Simulation summary

According to HSE, a neutral Ni-on-Si antisite in CaCoNiSi2 in I-4m2 (25-atom cell) has a DOS near EF (about ±0.4 eV) of 0.380 states/eV per atom. At the r2SCAN + SOC level, holes in Zr2FePdBi2 in I-42d (remark: The undoped crystal's own electrons and holes change the coefficient by 10 μV/K or more up to 10¹⁸ per cm³ at 600 K and up to 10¹⁹ at 900 K, and the second set's often at heavier doping and lower temperature too. Those values, of which some even have their sign reversed, hang on the gap, and on giving electrons and holes the same relaxation time. HSE06 gives these bands a gap of 1.00 eV) shows a Seebeck coefficient S at T = 300 K and doping concentration 1e+18 cm⁻³ of 694 uV/K, a Seebeck coefficient S at T = 300 K and doping concentration 1e+19 cm⁻³ of 496 uV/K, a Seebeck coefficient S at T = 300 K and doping concentration 1e+20 cm⁻³ of 301 uV/K and a Seebeck coefficient S at T = 300 K and doping concentration 1e+21 cm⁻³ of 128 uV/K. According to r2SCAN shifted to the HSE06 gap, Sr2AlH7 in C2/c has an optical absorption edge at 1 μm⁻¹ (direct transitions only) of 4.40 eV, a calculated onset–gap separation (E_onset − E_gap) of 0.30 eV, an optical absorption edge at 10 μm⁻¹ (direct transitions only) of 4.53 eV, an α at 589 nm (direct transitions only) of 0.00 per μm and an ideal solar cell efficiency for a 0.5 μm thick absorber with direct absorption only of 0.0 %. At the r²SCAN level, Hf2TaGe6 in C222 shows a hafnium 5d density of states at the Fermi energy per eV per hafnium atom of 0.45, a tantalum 5d density of states at the Fermi energy per eV per tantalum atom of 0.51, a germanium 4s density of states at the Fermi energy per eV per germanium atom of 0.018 and a germanium 4p density of states at the Fermi energy per eV per germanium atom of 0.13. According to r²SCAN, ScWN3 in P21/m has a principal EFG component Vzz at the Sc site of 4.67 ×10²¹ V/m², a η of the EFG at Sc of 0.71, a modulus of the scandium nuclear quadrupole coupling e²Qq/h of 24.8 MHz, a highest Sc NQR frequency of 5.03 MHz, a principal EFG component Vzz at the W site of -15.0 ×10²¹ V/m² and a η of the EFG at W of 0.89. At the r²SCAN level, Mg8Ga2Al in Immm shows an unscreened Drude plasma frequency ħω_p of 5.59 eV, a lowest of the three principal unscreened plasma energies of 5.32 eV, a lowest plasmon excitation energy of 12.18 eV, a plasmonic quality factor −ε1/ε2 at 633 nm of 0.67, a solar-weighted absorptance of an optically thick sample of 25 % and a visible light transmission (VLT) through a 10 nm film of 10 %. According to r2SCAN + SOC, holes in SnTa2O6 in C2/m has a Seebeck coefficient S at T = 600 K and doping concentration 1e+18 cm⁻³ of 743 uV/K, a Seebeck coefficient S at T = 600 K and doping concentration 1e+19 cm⁻³ of 545 uV/K, a Seebeck coefficient S at T = 600 K and doping concentration 1e+20 cm⁻³ of 348 uV/K and a Seebeck coefficient S at T = 600 K and doping concentration 1e+21 cm⁻³ of 158 uV/K. At the r2SCAN with HSE06 band edges level, a film of TiN on H-terminated diamond(001) (remark: this method failed its lab check) shows an n-type barrier height of 4.33 eV and a p-type barrier height of 0.96 eV. At the r²SCAN level, Mg6Cu2Al in Immm shows a minimum Cu–Cu interatomic distance of 2.42 angstrom, a Cu–Al nearest-neighbor distance of 2.61 angstrom, a Mg–Cu nearest-neighbor distance of 2.62 angstrom and a Mg–Al nearest-neighbor distance of 2.90 angstrom. According to r2SCAN shifted to the HSE06 gap, IrCdTlH6 in P312 has a calculated onset–gap separation (E_onset − E_gap) of 1.42 eV, an optical absorption edge at 10 μm⁻¹ (direct transitions only) of 4.22 eV, an α at 589 nm (direct transitions only) of 0.00 per μm and an ideal solar cell efficiency for a 0.5 μm thick absorber with direct absorption only of 1.0 %. According to r2SCAN+rVV10, Bi2MgTe4 in R-3m (at 300 kelvin) has a κ_lat (a axis) of 1.9 W/m-K, a κph ∥ b of 1.9 W/m-K and a κ_lat (c axis) of 0.62 W/m-K. According to r²SCAN, wurtzite BAs in P63mc (remark: signs depend on the cell's orientation) has a Pockels tensor component r33 of 0.25 pm/V, a Pockels tensor component r13 of -0.20 pm/V and a Pockels tensor component r51 of -0.17 pm/V. At the HSE06+D3 level, NbF5 in P4/n (at 1.5 GPa) shows a calculated minimum direct band gap of 7.165 eV. At the r²SCAN level, La5Zn4In in P4/mmm shows a modulus of rigidity of 24.4 GPa, an E-modulus of 62.9 GPa, a Poisson's ratio of 0.29, a crystal density of 6.51 g/cm^3, an inverse volume compressibility of 49.2 GPa and a universal anisotropy index A^U of 1.1. At the r2SCAN+rVV10 level, CuBe2GaTe4 in I-42m (at 300 kelvin) shows a third-order force as a percentage of the second-order force for classical thermal displacements of 18, a four-phonon scattering as a percentage of all scattering of heat-carrying phonons of 11 and a percent of lattice heat conduction due to interband phonon tunneling of 0.00. At the r2SCAN+rVV10 level, amorphous GeSe (remark: a learned potential made the glass; this method failed its lab check; its conductivities tend to be low) shows an Allen–Feldman κ at 100 K of 0.181 W/m-K, an Allen–Feldman κ at 150 K of 0.195 W/m-K, an Allen–Feldman κ at 200 K of 0.201 W/m-K, an Allen–Feldman κ at 250 K of 0.204 W/m-K, an Allen–Feldman κ at 400 K of 0.207 W/m-K and an Allen–Feldman κ at 500 K of 0.208 W/m-K. At the r²SCAN level, LaNiSn in Pnma shows an rms displacement of La along the a axis at 298 K of 0.089 angstrom, a La rms displacement from equilibrium along b, ⟨u_b²⟩^(1/2), at 298 K of 0.088 angstrom, a root-mean-square displacement of lanthanum along the c axis at 298 K of 0.100 angstrom, an rms displacement of Ni along the a axis at 298 K of 0.123 angstrom, a Ni rms displacement from equilibrium along b, ⟨u_b²⟩^(1/2), at 298 K of 0.107 angstrom and a root-mean-square displacement of nickel along the c axis at 298 K of 0.104 angstrom. At the r²SCAN level, C on Si's site next to Mg on Si's site in beta-Si3N4 in P63/m (remark: the host may rearrange around C_Si–Mg_Si(+1)) shows a pairing energy (C_Si^+ + Mg_Si^0 → (C_Si–Mg_Si)^+, positive = bound) of 2.14 eV. According to r²SCAN, La2Ni9Al in Cmmm has an average vacancy-set energy of 1.35 eV. At the BLYP level, Sr4PBr5 in C2/m shows a formation energy from the elements of -2.20 eV/atom. At the r²SCAN level, Y3Zn3Ga8 in Immm shows a formation energy from the elements of -0.49 eV/atom. According to r²SCAN, ordered Mg0.5Cd0.5Se0.5Te0.5 in I212121 has a formation energy from the elements of -0.94 eV/atom. According to r2SCAN+rVV10, Ba4HfAs4 in P42/nmc has a valence-band hole effective mass within the ab plane of 0.77 m_e and a hole effective mass along the c axis of 0.99 m_e. At the r²SCAN level, Y2MgAg5 in I4/mmm shows an avg. Bader vol. (Y) of 16.6 Å^3, an avg. Bader vol. (Mg) of 7.0 Å^3 and an avg. Bader vol. (Ag) of 25.2 Å^3.